Calculated properties

formula; space group; theory; result
WC2; P6222; PBE; "conventional cell volume (Z = 3) 80.67 Å³; volume per atom 8.963 Å³"
Sb4Te3; R-3m; rev-vdW-DF2; "unit cell volume (hexagonal axes) 675.8 Å³; number of atoms in the cell 21"